Calculated properties

formula  space group  functional  electron-phonon resistivity at 300 K [micro-ohm cm]
BaCu9Zn4  I4/mcm, #140  r²SCAN  14.0